DFT results

- MnP-type WP (space group Pnma): DFT (PBEsol) cell volume V 114.2 Å³, number of formula units Z 4, volume per atom 14.27 Å³
- Ti3C2As (space group P63/mmc): DFT (r2SCAN) unit cell volume (12 atoms) 146.3 Å³
- In1 Nb1 O2 (space group R-3m): DFT (PBEsol) unit-cell volume (hexagonal axes) 171.2 Å³, number of formula units Z 3
- Ir1 O4 Rh1 (space group Cmmm): DFT (r2SCAN) cell volume V (12 atoms) 126.1 Å³, volume per atom 10.51 Å³
- YbAl3 (space group P63/mmc): DFT (r2SCAN) volume of the unit cell (24 atoms) 462.7 Å³, volume per atom 19.28 Å³
- Co2MnSn (space group Fm-3m): DFT (r2SCAN) cell volume V (16 atoms) 210.7 Å³, volume per atom 13.17 Å³
- Sc3Mn2IrGe3 (space group Amm2): DFT (PBEsol) volume of the conventional unit cell (18 atoms) 286.2 Å³, volume per atom 15.90 Å³
- Ti3Bi2 (space group R-3m): PET-OMat-S (machine-learned potential) cell volume V (hexagonal axes) 652.7 Å³, number of atoms in the cell 30, volume per atom 21.76 Å³
- Li3 Mn1 Nb1 O5 (space group P-1): r²SCAN+U unit cell volume 197.0 Å³, number of formula units Z 2
- Na3Ta2NbO9 (space group P-3m1): MACE-MPA-0 (machine-learned potential) volume of the conventional unit cell (15 atoms) 190.7 Å³
- Nb1 S8 W3 (space group P-6m2): PBE+D3(BJ) conventional cell volume (12 atoms) 211.8 Å³, volume per atom 17.65 Å³
- Cu2 In1 Sn1 (space group P-6m2): PET-OMat-S (machine-learned potential) volume of the conventional unit cell 76.81 Å³, number of formula units Z 1
- RbSiH2 (space group C2): DFT (PBEsol) unit cell volume 369.8 Å³, number of formula units Z 4
- HgGa4Sb4S (space group R3m): hybrid DFT (HSE06) unit cell volume (hexagonal axes) 851.8 Å³, number of formula units Z 3, volume per atom 28.39 Å³
- Ir1 Nb1 V4 (space group F-43m): DFT (PBEsol) unit cell volume (24 atoms) 331.8 Å³, volume per atom 13.82 Å³
- Au1 Ba2 Sb3 (space group Fmmm): r²SCAN+rVV10 conventional cell volume 1620 Å³, number of formula units Z 8
- Li9 N1 S3 (space group Pm-3m): DFT (PBEsol) unit cell volume 162.3 Å³, number of atoms in the cell 13, volume per atom 12.48 Å³
- Sc2Sb (space group P4/nmm): DFT (PBEsol) unit cell volume 134.4 Å³, number of atoms in the cell 6, volume per atom 22.40 Å³
- Sc3 Y1 (space group Cmcm): DFT (r2SCAN) volume of the conventional unit cell 432.5 Å³, number of formula units Z 4, volume per atom 27.03 Å³
- Al1 As6 Ga2 In3 (space group Cm): DFT-LDA cell volume 596.3 Å³, number of atoms in the cell 24
- F6 Hg1 Sr2 (space group Immm): r²SCAN+D3(BJ)-ATM cell volume V 277.3 Å³, number of atoms in the cell 18
- BiCu2O4 (space group I41/a): DFT (r2SCAN) unit cell volume 324.5 Å³, number of atoms in the cell 28
- face-centered cubic Nb: DFT (r2SCAN) conventional cell volume 74.74 Å³, number of atoms in the cell 4
- Ge3 Ni2 Sn1 Sr2 (space group Cm): SevenNet-0 (machine-learned potential) unit-cell volume 684.9 Å³, number of formula units Z 4
- Ni2 Si3 Sn1 Sr2 (space group Cm): hybrid DFT (HSE06) unit cell volume 628.1 Å³, number of formula units Z 4, volume per atom 19.63 Å³
- Li4AsF (space group R-3m): PET-MAD-S 1.6 (machine-learned potential) cell volume (hexagonal axes) 238.3 Å³, number of formula units Z 3, volume per atom 13.24 Å³
- Ga1 Pt1 Y1 (space group Pnma): DFT (r2SCAN) unit-cell volume 233.3 Å³, number of formula units Z 4, volume per atom 19.44 Å³
- S1 Ta1 Te1 (space group F-43m): hybrid DFT (HSE06) conventional cell volume (48 atoms) 1176 Å³
- O2 Si1 (space group Cc): MACE-MPA-0 (machine-learned potential) cell volume V 379.9 Å³, number of formula units Z 8
- V2MoAu (space group P4/nmm): DFT (r2SCAN) unit cell volume 119.4 Å³, number of atoms in the cell 8, volume per atom 14.93 Å³
- Bi1 Li1 Te2 (space group R3m): DFT (PBE) unit cell volume (hexagonal axes, Z = 3) 467.0 Å³
- Bi2 I2 Se1 Te1 (space group Pmn21): HSE06+D3 volume of the conventional unit cell (Z = 2) 389.5 Å³